Calculated properties

Formula; Space group; Theory; Result
eta-Nb3Fe3N; Fd-3m, No. 227; r2SCAN; "mean on-site force constant Φii of Nb 205 N/m; mean on-site force constant Φii of Fe 172 N/m; mean on-site force constant Φii of N 239 N/m"
Cu2MgO4; R3m, No. 160; r2SCAN; "mean on-site force constant Φii of Cu 271 N/m; mean on-site force constant Φii of Mg 203 N/m; mean on-site force constant Φii of O 185 N/m"
dicalcium cuprate; Immm, No. 71; r2SCAN; "mean on-site force constant Φii of Ca 133 N/m; mean on-site force constant Φii of Cu 267 N/m; mean on-site force constant Φii of O 152 N/m"
CaMg2Sb2; P-3m1; r²SCAN+rVV10; "mean on-site force constant Φii of Ca 53 N/m; mean on-site force constant Φii of Mg 73 N/m; mean on-site force constant Φii of Sb 100 N/m"
Ba3Co(CN)3; P63/m, No. 176; r2SCAN; "mean on-site force constant Φii of Ba 79 N/m; mean on-site force constant Φii of Co 434 N/m; mean on-site force constant Φii of C 544 N/m; mean on-site force constant Φii of N 409 N/m"
NaReO4; I41/a; r2SCAN; "mean on-site force constant Φii of Na 27 N/m; mean on-site force constant Φii of Re 1238 N/m; mean on-site force constant Φii of O 307 N/m"
rock-salt ZnO; Fm-3m; r2SCAN; "mean on-site force constant Φii of Zn 135 N/m; mean on-site force constant Φii of O 136 N/m"
MgZnGeO4; P4122, No. 91; r2SCAN; "mean on-site force constant Φii of Mg 192 N/m; mean on-site force constant Φii of Zn 156 N/m; mean on-site force constant Φii of Ge 522 N/m; mean on-site force constant Φii of O 239 N/m"
CuAsTe; Pnma, No. 62; r2SCAN; "mean on-site force constant Φii of Cu 85 N/m; mean on-site force constant Φii of As 122 N/m; mean on-site force constant Φii of Te 130 N/m"
MnScInS4; Imma; r2SCAN; "mean on-site force constant Φii of Mn 67 N/m; mean on-site force constant Φii of Sc 126 N/m; mean on-site force constant Φii of In 145 N/m; mean on-site force constant Φii of S 116 N/m"
SrPdGa3; Cmcm, No. 63; r2SCAN; "mean on-site force constant Φii of Sr 77 N/m; mean on-site force constant Φii of Pd 104 N/m; mean on-site force constant Φii of Ga 90 N/m"
Ca5GeBr12; C2/m, No. 12; r²SCAN+rVV10; "mean on-site force constant Φii of Ca 85 N/m; mean on-site force constant Φii of Ge 61 N/m; mean on-site force constant Φii of Br 53 N/m"
rutile-type iridium(IV) oxide; -; r2SCAN; "mean on-site force constant Φii of Ir 668 N/m; mean on-site force constant Φii of O 316 N/m"
Rb4CuSi2O7; P-1, No. 2; r2SCAN; "mean on-site force constant Φii of Rb 42 N/m; mean on-site force constant Φii of Cu 237 N/m; mean on-site force constant Φii of Si 720 N/m; mean on-site force constant Φii of O 265 N/m"
Mg2ZnAs2; P3m1; r2SCAN; "mean on-site force constant Φii of Mg 72 N/m; mean on-site force constant Φii of Zn 71 N/m; mean on-site force constant Φii of As 116 N/m"
SrNiSn3; I4mm, No. 107; r2SCAN; "mean on-site force constant Φii of Sr 51 N/m; mean on-site force constant Φii of Ni 112 N/m; mean on-site force constant Φii of Sn 94 N/m"
LuGaO3; P63cm, No. 185; r2SCAN; "mean on-site force constant Φii of Lu 264 N/m; mean on-site force constant Φii of Ga 285 N/m; mean on-site force constant Φii of O 209 N/m"
CsFe2F6; Pnma; r²SCAN+U; "mean on-site force constant Φii of Cs 24 N/m; mean on-site force constant Φii of Fe 264 N/m; mean on-site force constant Φii of F 108 N/m"
La6TeO12; R-3; r2SCAN; "mean on-site force constant Φii of La 203 N/m; mean on-site force constant Φii of Te 628 N/m; mean on-site force constant Φii of O 149 N/m"
BaSr2CaTe4; P2/m, No. 10; r²SCAN+rVV10; "mean on-site force constant Φii of Ba 77 N/m; mean on-site force constant Φii of Sr 63 N/m; mean on-site force constant Φii of Ca 44 N/m; mean on-site force constant Φii of Te 64 N/m"
Ca2SiF8; C2/m, No. 12; r2SCAN; "mean on-site force constant Φii of Ca 143 N/m; mean on-site force constant Φii of Si 625 N/m; mean on-site force constant Φii of F 162 N/m"
silicon(IV) oxide; Cc, No. 9; r2SCAN; "mean on-site force constant Φii of Si 799 N/m; mean on-site force constant Φii of O 423 N/m"
cesium trifluorostannate; Pnma, No. 62; r2SCAN; "mean on-site force constant Φii of Cs 34 N/m; mean on-site force constant Φii of Sn 205 N/m; mean on-site force constant Φii of F 73 N/m"
CdSiN2; I-42d, No. 122; r2SCAN; "mean on-site force constant Φii of Cd 140 N/m; mean on-site force constant Φii of Si 527 N/m; mean on-site force constant Φii of N 349 N/m"
V2Cr2C3; C2/m, No. 12; r2SCAN; "mean on-site force constant Φii of V 264 N/m; mean on-site force constant Φii of Cr 240 N/m; mean on-site force constant Φii of C 289 N/m"
tristrontium diphosphide; Ia-3, No. 206; r²SCAN+rVV10; "mean on-site force constant Φii of Sr 75 N/m; mean on-site force constant Φii of P 83 N/m"
mayenite electride (C12A7:e-); -; r2SCAN; "mean on-site force constant Φii of Ca 114 N/m; mean on-site force constant Φii of Al 458 N/m; mean on-site force constant Φii of O 252 N/m"
Rb3Se2S; P-62m, No. 189; r²SCAN+rVV10; "mean on-site force constant Φii of Rb 33 N/m; mean on-site force constant Φii of Se 79 N/m; mean on-site force constant Φii of S 96 N/m"
Sc2MoO6; P42/mnm, No. 136; r2SCAN; "mean on-site force constant Φii of Sc 222 N/m; mean on-site force constant Φii of Mo 507 N/m; mean on-site force constant Φii of O 205 N/m"
AuAlS2; P63/mmc; r2SCAN; "mean on-site force constant Φii of Au 116 N/m; mean on-site force constant Φii of Al 153 N/m; mean on-site force constant Φii of S 191 N/m"
MgMnTe2; P-4m2; r²SCAN+rVV10; "mean on-site force constant Φii of Mg 81 N/m; mean on-site force constant Φii of Mn 90 N/m; mean on-site force constant Φii of Te 98 N/m"
Ca6GeO8; Fm-3m, No. 225; r2SCAN; "mean on-site force constant Φii of Ca 156 N/m; mean on-site force constant Φii of Ge 321 N/m; mean on-site force constant Φii of O 153 N/m"